DFT (r2SCAN) run on tetragonal AlZn2CuSe4 [No. 121] finished: modulus of rigidity (G) = 30.8 GPa, Young modulus = 80.3 GPa, Poisson's ratio = 0.30, crystal density = 5.03 g/cc, bulk modulus of elasticity = 68.3 GPa, elastic anisotropy index Aᵁ = 0.80
DFT (r2SCAN) run on VCoIr [P21/m] finished: modulus of rigidity (G) = 87 GPa, Young modulus = 232 GPa
DFT (r2SCAN) run on La2AuSn [Amm2] finished: modulus of rigidity (G) = 24.7 GPa, Young modulus = 65.1 GPa, Poisson's ratio = 0.32, crystal density = 8.10 g/cc, bulk modulus of elasticity = 60.2 GPa, elastic anisotropy index Aᵁ = 0.64
r2SCAN+rVV10 run on LaNi4Pt [Cmmm] finished: modulus of rigidity (G) = 72 GPa, Young modulus = 188 GPa
DFT (r2SCAN) run on tetragonal Ti2Sr2As2OF2 [No. 139] finished: modulus of rigidity (G) = 48.7 GPa, Young modulus = 122 GPa, Poisson's ratio = 0.25, crystal density = 4.93 g/cc, bulk modulus of elasticity = 75.9 GPa, elastic anisotropy index Aᵁ = 0.40
r2SCAN+rVV10 run on cubic ordered Cd0.75Zn0.25Se [No. 215] finished: modulus of rigidity (G) = 17 GPa, Young modulus = 47 GPa
r2SCAN+U run on triclinic Co3P4O14 [No. 2] finished: modulus of rigidity (G) = 28.3 GPa, Young modulus = 66.7 GPa, Poisson's ratio = 0.18, crystal density = 3.31 g/cc, bulk modulus of elasticity = 10.8 GPa, elastic anisotropy index Aᵁ = 10
DFT (r2SCAN) run on cubic Bi4InBa4 [No. 218] finished: modulus of rigidity (G) = 12 GPa, Young modulus = 32 GPa
DFT (r2SCAN) run on monoclinic Pt7Dy3Ge4 [No. 12] finished: modulus of rigidity (G) = 57 GPa, Young modulus = 153 GPa
r2SCAN+rVV10 run on trigonal tristrontium diantimonide (Sr3Sb2) [No. 164] finished: modulus of rigidity (G) = 15.8 GPa, Young modulus = 40.7 GPa, Poisson's ratio = 0.29, crystal density = 4.41 g/cc, bulk modulus of elasticity = 30.5 GPa, elastic anisotropy index Aᵁ = 1.2
r2SCAN+U+rVV10 run on monoclinic MoV4Ni2O15 [No. 12] finished: modulus of rigidity (G) = 50 GPa, Young modulus = 125 GPa
DFT (r2SCAN) run on cubic Pd12La4Si [No. 229] finished: modulus of rigidity (G) = 26.0 GPa, Young modulus = 72.8 GPa, Poisson's ratio = 0.40, crystal density = 9.80 g/cc, bulk modulus of elasticity = 124 GPa, elastic anisotropy index Aᵁ = 0.29
DFT (r2SCAN) run on TiCoPdAl [F-43m] finished: modulus of rigidity (G) = 81.0 GPa, Young modulus = 209 GPa, Poisson's ratio = 0.29, crystal density = 7.18 g/cc, bulk modulus of elasticity = 168 GPa, elastic anisotropy index Aᵁ = 0.81
DFT-PBEsol run on monoclinic Sc6CP2 [No. 14] finished: modulus of rigidity (G) = 57 GPa, Young modulus = 141 GPa
r2SCAN+U run on tetragonal RuMnZnO6 [No. 102] finished: modulus of rigidity (G) = 79.1 GPa, Young modulus = 210 GPa, Poisson's ratio = 0.33, crystal density = 5.80 g/cc, bulk modulus of elasticity = 203 GPa, elastic anisotropy index Aᵁ = 2.9
r2SCAN+rVV10 run on tetragonal Co4HgTe4 [No. 139] finished: modulus of rigidity (G) = 18 GPa, Young modulus = 44 GPa